DFT results

At the DFT (LDA) level, WAu in Cmme shows a near-Fermi-level density of states (DOS, window half-width ≈ 0.2 eV) of 0.596 states/eV per atom and an average v_F of 5.118 10⁵ m/s.